DFT results

Crystal	Space group	Theory	Result
Ba$_2$SrSn$_3$O$_9$	P$\bar{3}$m1	RPBE	unit-cell volume (Z = 1) 226.2 Å³; volume per atom 15.08 Å³
LiMnS$_2$	C2/m	r²SCAN	conventional cell volume 131.4 Å³; number of formula units Z 2; volume per atom 16.42 Å³
ZrV$_5$CN$_5$	P3m1	r²SCAN	cell volume V 110.1 Å³; number of formula units Z 1
WOF4	P-1	BEEF-vdW	unit cell volume (24 atoms) 389.8 Å³
Sc$_4$Ir$_7$Ga$_6$	Im$\bar{3}$m	r²SCAN	cell volume (34 atoms) 541.3 Å³
Li$_4$FeNbSi$_2$O$_9$(O$_2$)	Pm	r²SCAN	volume of the unit cell 196.3 Å³; number of atoms in the cell 19
Ag$_2$CdSBr$_2$	Cmc2$_1$	r²SCAN+rVV10	unit cell volume 610.8 Å³; number of formula units Z 4; volume per atom 25.45 Å³
Pb$_3$SnS$_4$	P4mm	LDA	volume of the unit cell (8 atoms) 193.5 Å³
ScPt$_2$In	Fm$\bar{3}$m	r²SCAN	conventional cell volume 280.6 Å³; number of formula units Z 4
ScCoC	P42/mmc	r²SCAN	cell volume 78.12 Å³; number of atoms in the cell 6
Pa$_3$RuPt$_2$P$_3$	P$\bar{6}$m2	PBEsol	unit cell volume (9 atoms) 163.0 Å³; volume per atom 18.11 Å³
TiRhSi	Pnma	r²SCAN	unit cell volume 172.0 Å³; number of formula units Z 4; volume per atom 14.33 Å³
Cu2MgSiSe2S2	C2	r²SCAN	volume of the conventional unit cell (16 atoms) 322.1 Å³
Cu$_2$ZnCl$_4$	I$\bar{4}$2m	PBEsol	unit cell volume (Z = 2) 293.8 Å³
CaY4AgAlBi	Fmmm	r²SCAN	unit cell volume 1777 Å³; number of formula units Z 8
Ge$_2$Sn$_4$Se$_5$Te	P3m1	PBEsol	unit cell volume 304.8 Å³; number of formula units Z 1; volume per atom 25.40 Å³
InRuO$_4$	Pbcn	r²SCAN	conventional cell volume 278.6 Å³; number of formula units Z 4; volume per atom 11.61 Å³
SrCu2SiSe4	I-42m	BEEF-vdW	cell volume V 385.1 Å³; number of formula units Z 2
La$_2$Ru$_2$Ga	C2/c	r²SCAN	unit-cell volume (Z = 4) 441.2 Å³
Ti4Mn4Al	Pmma	PBEsol	unit cell volume 470.5 Å³; number of formula units Z 4
Cu$_2$GaGe$_3$	P$\bar{4}$m2	r²SCAN+rVV10	volume of the unit cell (Z = 1) 98.21 Å³; volume per atom 16.37 Å³
Cu$_{16}$Mg$_7$MnSn$_8$Te$_{32}$	I$\bar{4}$2m	r²SCAN+rVV10	unit cell volume 3768 Å³; number of atoms in the cell 128
HfH$_2$Se$_2$	C2/m	HSE06+D3(BJ)	unit cell volume 198.8 Å³; number of atoms in the cell 10
Cd$_2$SiO$_4$	I$\bar{4}$2d	PET-OMat-S (machine-learned potential)	conventional cell volume (Z = 4) 402.2 Å³